Simulation summary

PuRb2O4 in I4/mmm | r²SCAN | distance to the next valence band of its spin: 0.81 eV
In5PSb4 in R3m, +3% biaxial strain in the (0001) plane, other dimensions held | MACE-MPA-0 (machine-learned potential) | energy relative to the unstrained cell: 18.81 meV/atom | mean in-plane stress, positive in tension: 2.765 GPa
Ir2RuLa6Cl3 in C2/m | r2SCAN+rVV10 | permittivity at 633 nm (ε1): 5.4 | permittivity at 633 nm (ε2): 9.5
ScHf5 in P-62m | r²SCAN | field gradient Vzz (Sc): 2.37 ×10²¹ V/m² | field gradient's asymmetry (Sc): 0.00 | quadrupole coupling size (Sc): 12.6 MHz | highest NQR line (Sc): 2.70 MHz
cadmium(II) telluride, Cl–vacancy pair moving on the Te sublattice, zinc-blende, 3+ charge state | RPA+ on HSE06's orbitals (remark: The guest and the vacancy have formal charges of one sign, so they may repel, and be kept together only by the definition; The lowest form's or the saddle's largest moves, in the smaller cell and then in HSE06, add up to over 0.8 Å, so HSE06's value is less sure; this method missed its lab check) | migration barrier (in all three dimensions): 1.13 eV
CaLiCsCl4 in P2_1/m | r2SCAN+rVV10 | energy above hull: 60 meV/atom | cohesive energy: 3.88 eV/atom | density: 2.81 g/cm³
In2GeSe in I-42d, B on the Ge site (B_{Ge}), in the growth that favours it most | r2SCAN+rVV10 with HSE06 band edges | formation energy with Fermi level at valence band top (charge 0): 1.95 eV | formation energy with Fermi level at valence band top (charge -1): 1.99 eV
Ti15Si9C in P63mc | PBEsol | resistivity at 300 K (a): 130 μΩ cm | resistivity at 300 K (c): 54 μΩ cm
In2Al3N5 in C2/m, +1% biaxial strain in the (001) plane | LDA | calculated band gap: 1.81 eV
ZrPtGe(100)/CoSi2(110) | r2SCAN+rVV10 | work of separation: 3.84 J/m² | shortest distance across: 2.42 Å | contact potential: -1.36 eV
Cr(110)/NiAl(110) | r2SCAN+rVV10 | work of separation: 4.86 J/m² | shortest distance across: 2.55 Å | contact potential: 0.14 eV
ZrNbSn in I4/mmm, (100) surface, 8.0 Å film | r2SCAN+D3(BJ)-ATM | surface energy: 2.25 J/m2
BaAs2Te2Se6 in P-1, neutral missing As atom (v_{As}), 33-atom cell, from the pure elements | r²SCAN (remark: doubtful: it includes the strain energy of another functional's geometry) | formation energy: 0.88 eV
Os2RbCsO8 in C2/m | r2SCAN+rVV10 | Curie Weiss temperature: 2.7 K
Ni2AgF6 in P-1 | r2SCAN+U shifted to the HSE06 gap | refractive index at 589 nm (at 43° from a): 1.67 | refractive index at 589 nm (at 40° from b): 2.02 | refractive index at 589 nm (at 34° from c): 2.09
Li2ZrCl6 in R-3 | rev-vdW-DF2 | lowest optical phonon at the zone centre (negative if imaginary): 86.55 cm⁻¹